When chalcopyrite BeSnAs₂ is calculated with r2SCAN, the cell volume is 355.8 Å³, the number of formula units Z is 4 and the volume per atom is 22.24 Å³. We ran r²SCAN+rVV10 on Ba1 F1 Sb1 Se2 in P1̄ and found that its unit cell volume is 541.2 Å³ and its number of formula units Z is 4. When CdSbO2F in P21/m is calculated with HSE06+D3(BJ), the unit-cell volume is 150.6 Å³ and the number of formula units Z is 2. When wulfenite (PbMoO₄) is calculated with BLYP, the cell volume V (24 atoms) is 389.5 Å³. When Al1 Hg2 Li1 Se4 in I4̄ is calculated with HSE06, the cell volume (16 atoms) is 415.3 Å³. We ran PET-OMat-S (machine-learned potential) on Ca1 Mn2 Sb2 in P3̄m1 (remark: not the ground state; doubtful: it relaxed to a cell whose proportions differ from the given one's by over 8%) and found that its unit cell volume (Z = 1) is 133.6 Å³. We ran r2SCAN on C1 S2 Sc4 Se1 in F222 and found that its unit-cell volume (Z = 4) is 556.1 Å³. When Rh1 Sn2 in Fm3̄m is calculated with r2SCAN, the volume of the unit cell is 256.2 Å³ and the number of atoms in the cell is 12. When Al12 Co1 Cr1 in Amm2 is calculated with r2SCAN, the volume of the conventional unit cell is 420.0 Å³ and the number of formula units Z is 2. When F4 Na1 Tl1 in R3̄m is calculated with PBEsol, the cell volume (hexagonal axes, Z = 3) is 245.3 Å³. When Ag3 Cl6 Fe1 in R3̄ is calculated with r²SCAN+rVV10, the cell volume V (hexagonal axes, Z = 3) is 656.7 Å³. We ran r2SCAN on In2SbAs in P-4m2 and found that its unit-cell volume is 127.2 Å³ and its number of formula units Z is 1. When N3 P1 Zn2 in Cmc2₁ is calculated with WC, the volume of the conventional unit cell (Z = 4) is 253.0 Å³. We ran r²SCAN+rVV10 on Rb2BaPaSe4 in P2/m and found that its cell volume V is 277.1 Å³ and its number of atoms in the cell is 8. We ran r²SCAN+rVV10 on Ag6 Ba5 C32 in P2/m and found that its unit cell volume (43 atoms) is 657.9 Å³. When MoNiAl2 in Fm-3m is calculated with LDA, the volume of the unit cell (16 atoms) is 205.2 Å³. When ScHfGa4 in F-43m is calculated with r2SCAN, the unit cell volume (Z = 4) is 403.8 Å³ and the volume per atom is 16.83 Å³. When Zn2Hg3Te5 in I-4m2 is calculated with PBEsol, the volume of the conventional unit cell (20 atoms) is 634.5 Å³. We ran PET-MAD-S 1.6 (machine-learned potential) on B2 NiZn and found that its unit cell volume (Z = 1) is 23.05 Å³ and its volume per atom is 11.52 Å³. We ran vdW-DF-cx on MgCd3 in Pm-3m and found that its volume of the unit cell is 81.28 Å³ and its number of atoms in the cell is 4. We ran r2SCAN on Hf5Cd2Sn3B6 in P3m1 and found that its unit cell volume is 252.2 Å³ and its number of atoms in the cell is 16. We ran PBEsol on Mn3PtPdNi in Pmm2 (remark: not the ground state) and found that its volume of the conventional unit cell is 81.93 Å³ and its number of atoms in the cell is 6. When H1 I5 W2 in Amm2 is calculated with r²SCAN+U+rVV10, the unit-cell volume is 560.0 Å³ and the number of formula units Z is 2. We ran r2SCAN on Lu3 N4 Zr1 in Pm3̄m and found that its volume of the unit cell is 102.7 Å³, its number of atoms in the cell is 8 and its volume per atom is 12.84 Å³.